DFT results

Task: estimate the r²SCAN result for monoclinic CsRbCO₃ [C2/c].
Answer: unit cell volume (24 atoms) 457.2 Å³

Q: What does HISS give for orthorhombic RuAl₇ [Cmmm]?
A: The unit cell volume (16 atoms) is 238.3 Å³.

Q: What does PBEsol give for cubic NiAl₂ [Fm3̄m]?
A: The unit cell volume is 178.7 Å³, the number of atoms in the cell is 12 and the volume per atom is 14.89 Å³.

Task: estimate the vdW-DF2 result for hexagonal nickel monoselenide [P6₃/mmc].
Answer: unit cell volume (Z = 2) 71.44 Å³

Task: estimate the HSE06 result for Hf2CAs [P63/mmc].
Answer: unit cell volume (8 atoms) 126.5 Å³

Task: estimate the r²SCAN+rVV10 result for tetragonal ThSiS [I4/mmm].
Answer: unit cell volume (12 atoms) 260.9 Å³

Q: What does GFN1-xTB (tight binding) give for 2H-tungsten(IV) selenide?
A: The unit cell volume is 113.1 Å³ and the number of atoms in the cell is 6.

Task: estimate the r²SCAN result for monoclinic Ga₂Al₂P₃Sb [Cm].
Answer: unit cell volume 358.0 Å³ and number of formula units Z 2

Q: What does r²SCAN give for Fe2RuB3 [R32]?
A: The unit cell volume (hexagonal axes) is 157.7 Å³ and the number of formula units Z is 3.

Q: What does r²SCAN give for CsCuSe3 [C2/c]?
A: The unit cell volume is 688.4 Å³ and the number of formula units Z is 4.

Task: estimate the rev-vdW-DF2 result for monoclinic TiMoTe₄ [P2/m].
Answer: unit cell volume 153.1 Å³, number of atoms in the cell 6 and volume per atom 25.51 Å³

Task: estimate the r²SCAN result for tetragonal Mn₂Co [I4/mmm].
Answer: unit cell volume (Z = 2) 75.30 Å³

Task: estimate the GAM result for cubic Ga₄As₃Bi [P4̄3m].
Answer: unit cell volume (Z = 1) 220.0 Å³

Task: estimate the PET-MAD-S 1.6 (machine-learned potential) result for CaMg5GaSn [C2/c].
Answer: unit cell volume 777.8 Å³ and number of formula units Z 4

Q: What does r²SCAN give for hexagonal Zr₃CoNi₂Al₃ [P6̄2m]?
A: The unit cell volume is 141.9 Å³, the number of atoms in the cell is 9 and the volume per atom is 15.77 Å³.

Q: What does LDA give for TiPt3 [I4/mmm]?
A: The unit cell volume (Z = 2) is 116.2 Å³ and the volume per atom is 14.52 Å³.

Q: What does LDA give for Ti3InSi2 [P4/mmm]?
A: The unit cell volume is 90.45 Å³, the number of atoms in the cell is 6 and the volume per atom is 15.07 Å³.

Task: estimate the PBE result for tetragonal ZrO₂ (zirconium oxide) [P4₂/nmc].
Answer: unit cell volume (6 atoms) 68.67 Å³

Task: estimate the r²SCAN result for monoclinic TiPN₃ [Pc].
Answer: unit cell volume 129.9 Å³ and number of atoms in the cell 10

Q: What does HSE06 give for orthorhombic SrH₂F₄ [Fddd]?
A: The unit cell volume is 706.1 Å³ and the number of atoms in the cell is 56.

Task: estimate the PBE result for ScNi5 [P6/mmm].
Answer: unit cell volume (6 atoms) 77.33 Å³

Task: estimate the PET-MAD-S 1.6 (machine-learned potential) result for trigonal Tl₃Al₃P₃SbAs₂ [P31m].
Answer: unit cell volume 314.3 Å³, number of formula units Z 1 and volume per atom 26.19 Å³

Task: estimate the r²SCAN+rVV10 result for WTaSe4 [Cmm2].
Answer: unit cell volume (Z = 2) 260.4 Å³

Task: estimate the HSEsol result for LiRbKSb [F-43m].
Answer: unit cell volume (16 atoms) 576.8 Å³

Task: estimate the r²SCAN0+SOC result for monoclinic SrNa₂SiS₃Se [Cm].
Answer: unit cell volume (16 atoms) 367.5 Å³

Task: estimate the r²SCAN result for tetragonal Gd₂Ti₂O₅Te₂ [I4/mmm].
Answer: unit cell volume 408.3 Å³ and number of atoms in the cell 22

Q: What does PET-MAD-S 1.6 (machine-learned potential) give for trigonal HgBe₂S₂Te [P3m1]?
A: The unit cell volume (Z = 2) is 243.0 Å³.

Task: estimate the LDA result for orthorhombic Zr₅Nb [Pmmm].
Answer: unit cell volume (Z = 1) 124.7 Å³

Task: estimate the SevenNet-l3i5 (machine-learned potential) result for tetragonal ordered CaSe₀.₈Te₀.₂ [I4/m].
Answer: unit cell volume 555.0 Å³ and number of atoms in the cell 20

Q: What does r²SCAN give for orthorhombic Mg₂TiO₄ (dimagnesium titanate) [Cmmm]?
A: The unit cell volume (Z = 2) is 149.5 Å³ and the volume per atom is 10.68 Å³.

Q: What does MACE-MPA-0+D3(BJ) (machine-learned potential) give for trigonal InGaSeTe [P3m1]?
A: The unit cell volume is 238.1 Å³, the number of formula units Z is 2 and the volume per atom is 29.76 Å³.

Task: estimate the HSE06 result for Ti3Cu4Ge2 [P-62m].
Answer: unit cell volume (Z = 1) 126.8 Å³